Within SevenNet-0 (machine-learned potential), Sr2NbZrO6 in P4/mmm is found to have a unit cell volume (10 atoms) of 142.6 Å³.
Within r²SCAN+rVV10, K3Br2F in Pnma is found to have a volume of the unit cell (24 atoms) of 721.9 Å³.
Within GGA-PBEsol, VW in Fd-3m is found to have a conventional cell volume of 229.7 Å³, a number of formula units Z of 8 and a volume per atom of 14.36 Å³.
Within rigid-ion Morse (force field), MgZn5O6 in R3 is found to have a volume of the unit cell (hexagonal axes) of 421.2 Å³, a number of formula units Z of 3 and a volume per atom of 11.70 Å³.
Within r²SCANh, Mg15PbC8 in F-43m is found to have a unit cell volume (Z = 4) of 1335 Å³.
Within r²SCAN, L21 Fe2CrSi is found to have a volume of the unit cell of 173.1 Å³ and a number of atoms in the cell of 16.
UCuAs2 in P4/nmm was studied in GGA-PBEsol, where its volume of the unit cell equals 142.2 Å³ and its number of formula units Z equals 2.
CuAgGa2Se4 in Aem2 was studied in r²SCAN, where its unit cell volume (Z = 4) equals 752.0 Å³.
Within r²SCAN+rVV10, Ba6Bi3Se2 in I4/mmm is found to have a volume of the conventional unit cell of 1008 Å³, a number of formula units Z of 2 and a volume per atom of 45.84 Å³.
Within r²SCAN+U, CaMnF5 in C2/c is found to have a volume of the conventional unit cell (28 atoms) of 406.0 Å³.
Within GGA-PBEsol, SrCl2 (strontium chloride) in Pnnm (remark: doubtful) is found to have a conventional cell volume of 195.7 Å³, a number of formula units Z of 2 and a volume per atom of 32.61 Å³.
SrGdZn2Ga2 in P-3m1 was studied in GGA-PBEsol, where its cell volume equals 131.3 Å³ and its number of atoms in the cell equals 6.
RhV7S14 in P-3 was studied in r²SCAN, where its cell volume V equals 380.6 Å³ and its number of formula units Z equals 1.
Within r²SCAN+rVV10, GaAlWO6 in P312 is found to have a cell volume V of 86.22 Å³ and a number of formula units Z of 1.
LaC in I4/mmm was studied in r²SCAN, where its conventional cell volume equals 81.80 Å³ and its number of formula units Z equals 2.
alpha-quartz germania in P3_221 was studied in PBE+D3(BJ), where its volume of the unit cell equals 120.5 Å³ and its number of atoms in the cell equals 9.
CsLi5Bi2 in P3m1 was studied in GGA-PBEsol, where its volume of the conventional unit cell (8 atoms) equals 224.3 Å³.
Within SevenNet-0 (machine-learned potential), Zr6ZnBi2 in P-62m is found to have a cell volume V (Z = 1) of 207.5 Å³.
Cd2Ge2As3P in C2 was studied in r²SCAN+rVV10, where its volume of the unit cell equals 387.2 Å³, its number of atoms in the cell equals 16 and its volume per atom equals 24.20 Å³.
Within GGA-PBEsol, LiZn2GaO4 in I-42m is found to have a cell volume (16 atoms) of 181.1 Å³.
Sr2Bi2Se5 in P-3m1 was studied in HSE06+D3, where its unit cell volume (Z = 1) equals 253.6 Å³.
ScAuGe in P4/nmm was studied in GGA-PBEsol, where its unit cell volume equals 127.1 Å³ and its number of atoms in the cell equals 6.
Within r²SCAN+D3(BJ), LaAt3 in Cmcm is found to have a cell volume (16 atoms) of 682.8 Å³.
Within PBE+D3(BJ), BiSbSe3 in R3m is found to have a unit cell volume (hexagonal axes, 15 atoms) of 407.8 Å³.
Within rev-vdW-DF2, NaCd4P3 in R-3m is found to have a unit cell volume (hexagonal axes, Z = 3) of 544.1 Å³ and a volume per atom of 22.67 Å³.
TaWCoRu5 in Immm was studied in HSE, where its cell volume V (Z = 2) equals 218.8 Å³ and its volume per atom equals 13.67 Å³.
RbCdBiCl6 in P312 was studied in GGA-PBEsol, where its unit cell volume (9 atoms) equals 294.4 Å³ and its volume per atom equals 32.71 Å³.
KCu3S3 in P4/nmm was studied in r²SCAN, where its unit cell volume equals 262.8 Å³ and its number of formula units Z equals 2.
Within SevenNet-0+D3(BJ) (machine-learned potential), Lu4S3O4 in Amm2 is found to have a volume of the conventional unit cell (22 atoms) of 342.5 Å³ and a volume per atom of 15.57 Å³.
Li2CaSnGeTe4 in Cm was studied in HSEsol, where its volume of the unit cell equals 488.3 Å³ and its number of atoms in the cell equals 18.
cubic perovskite cesium calcium chloride in Pm-3m was studied in LDA, where its unit cell volume (5 atoms) equals 144.2 Å³.
Zr6Bi2P in P-62m was studied in r²SCAN, where its volume of the unit cell equals 199.1 Å³ and its number of atoms in the cell equals 9.